{"compound": "Ta2VO6", "space_group": "P42/mnm", "method": "PBEsol+DMFT", "remark": "not the ground state", "maximum long-time d-shell magnetic moment in the paramagnetic phase [μ_B]": 2.896, "largest unscreened (instantaneous) d-shell local moment [μ_B]": 2.997}
{"compound": "ZrAgIn2", "space_group": "P4/mmm", "method": "MACE-MPA-0 (machine-learned potential)", "Voigt–Reuss–Hill shear modulus [GPa]": 46.23, "VRH-averaged elastic modulus E [GPa]": 117.9, "elastic stiffness coefficient c11 [GPa]": 125.8, "elastic stiffness coefficient c12 [GPa]": 56.46, "elastic stiffness coefficient c13 [GPa]": 71.67, "elastic stiffness coefficient c33 [GPa]": 141.0}